Compound	Space group	Case	Method	Remark	Result
Zr₅Sb₃O	P6₃/mcm	-	r2SCAN	-	bulk elastic modulus 132 GPa
Ag2CdSiTe3Se	Cm	-	r2SCAN+rVV10 and r2SCAN	-	mean ε∞ 8.81
Ru₃GaC	Pm3̄m	at the lattice parameters of Co₃GaC	SOGGA	-	Poisson's ratio νH in the Hill approximation 0.323; longitudinal acoustic velocity (polycrystalline average) 9.296 km s⁻¹; transverse elastic wave velocity in the polycrystal 4.750 km s⁻¹; Debye temperature derived from elastic moduli 736.8 K
MgHgCd₂S₄	I4̄2m	mercury-site lithium, at the chemical potential limit most favorable to the defect	r2SCAN+rVV10 with HSE06 band edges	further charges may be stable	defect formation energy with EF halfway between the VBM and CBM 0.39 eV
PbAtBr₂	C2/m	-	r2SCAN+rVV10 shifted to the HSE06 gap	-	calculated absorption onset energy minus bandgap 0.52 eV; absorption threshold for vertical transitions at α = 10 μm⁻¹ 2.71 eV; absorption coefficient at 589 nm from direct transitions 0.00 per μm; theoretical maximum power conversion efficiency of a 0.5 μm thick solar cell from direct absorption 10.1 %
Pt₅Au	P6̄2m	at the lattice parameters of Pt₅Cu	MN12-L	-	electronic DOS in a window of about ±0.2 eV centered on the Fermi energy 1.477 states/eV per atom
Mg₂CrWO₆	P2₁/c	-	r2SCAN+U	-	magnesium electric field gradient (Vzz) -1.98 ×10²¹ V/m²; EFG asymmetry parameter η at the Mg site 0.21; absolute value of eQV_zz/h at the magnesium nucleus 9.50 MHz; highest-frequency Mg NQR line 2.83 MHz; chromium electric field gradient (Vzz) -2.64 ×10²¹ V/m²; EFG asymmetry parameter η at the Cr site 0.63
ScAgGe	P6̄2m	n-type carriers	HSE06 + SOC	-	peak thermoelectric power factor per relaxation time at 300 K 2.2 ×10¹⁰ W/(m K² s); peak thermoelectric power factor per relaxation time at 600 K 2.6 ×10¹⁰ W/(m K² s); peak thermoelectric power factor per relaxation time at 900 K 4.4 ×10¹⁰ W/(m K² s)
Cr2AgAu9	P4/mmm	-	r2SCAN	-	mean Bader charge on chromium atoms 1.01 e; mean Bader charge on silver atoms 0.28 e; mean Bader charge on gold atoms -0.26 e
VRh6Ir	P4/mmm	-	r2SCAN	metallic, and in good metals electrons carry most of the heat	B/G 1.79; P-wave velocity VP 6.24 km s⁻¹; shear sound velocity 3.53 km s⁻¹; average sound velocity 3.93 km s⁻¹; Debye characteristic temperature 489 K; κph,min 1.3 W/m·K
Cs₂PtCl₂Br₂	Pmm2	neutral chlorine monovacancy, 28-atom simulation cell	HSE06	-	avg. 1NN radial relaxation around the defect (+ outward, − inward) 0.109 Å; maximum host-atom displacement 0.259 Å
PtSO₄	Cc	-	r2SCAN+rVV10	-	mean Bader charge on platinum atoms 1.07 e; mean Bader charge on sulfur atoms 4.05 e; mean Bader charge on oxygen atoms -1.28 e